Simulation summary

Compound	Space group	Case	measured	Theory	Result
alpha-cristobalite germanium dioxide	#92	-	GeO2 (phase not stated): formation enthalpy = -538 kJ/mol, or -1.86 eV/atom (298 K)	r2SCAN	energy of formation -1.75 eV/atom
Co5Fe3Ti4	#187	-	-	r2SCAN	density 7.09 g/cm³; energy above competing phases 104 meV/atom; cohesive energy 4.92 eV/atom; states at Fermi level 1.00 per eV per atom
Sc2KCsI6	#174	-	-	r²SCAN+rVV10	density 4.40 g/cm³; energy above competing phases 19 meV/atom; cohesive energy 3.34 eV/atom; states at Fermi level 0.37 per eV per atom
ordered AlAs0.5Sb0.5	#115	(001)-plane biaxial strain: +0.75%	-	PBEsol	mean electron mass 0.12 m_e
WTe2	Pmn21	neutral Te vacancy (site 1 of 4), 24-atom cell	-	PBE+D3(BJ)	mean outward shift of the defect site's first shell of neighbours 0.127 Å; largest shift of a host atom 0.295 Å
Co3O4 (cobalt(II,III) oxide)	#65	temperature: 1200	-	PET-OMat	mean linear thermal expansion from 300 K to 1200 K in dynamics under a universal potential 21.9 10⁻⁶/K; largest less least expansion among the cell's axes, from 300 K to 1200 K, in dynamics under a universal potential 21.2 10⁻⁶/K
SiC (silicon carbide)	#194	-	SiC (4-layer polytype, P63mc): density = 3.2 g/cm³ (ceramic, sintered, mixed 4H/6H, powder with 1.69 wt% O); SiC (zincblende, F-43m): cohesive energy = 6.37 eV per atom	r²SCAN+rVV10	density 2.24 g/cm³; energy above competing phases 564 meV/atom; cohesive energy 6.02 eV/atom
PbICl (lead chloride iodide)	#216	-	-	r²SCAN+rVV10	density 5.95 g/cm³; energy above competing phases 126 meV/atom; cohesive energy 2.93 eV/atom
trigonal potassium hexafluorogermanate	-	-	-	r2SCAN	static permittivity 6.3
ordered HfGe0.5Sn0.5	#160	-	-	PBE	lowest optical phonon at the zone centre (negative if imaginary) 92.05 cm⁻¹
Co4LuB4	#86	-	-	r2SCAN	density 8.54 g/cm³; energy above competing phases -9 meV/atom; states at Fermi level 0.26 per eV per atom
Be11C4N2	#115	-	-	r²SCAN+rVV10	energy of formation -0.52 eV/atom
Na2CdO2	C2/c	-	-	r2SCAN	density 4.23 g/cm³; energy above competing phases -2 meV/atom; cohesive energy 3.13 eV/atom
NiFe3	#166	transition: Curie	-	r²SCAN linear response	Curie-Weiss temperature by linear response 2266 K; magnon bandwidth by linear response 677 meV
Sr2AlTaO6 (strontium aluminum tantalate)	#123	-	-	PBE	calculated smallest direct gap 1.714 eV
Zn2CuLa	#63	-	-	PBE	shear modulus 24 GPa; Young's modulus 65 GPa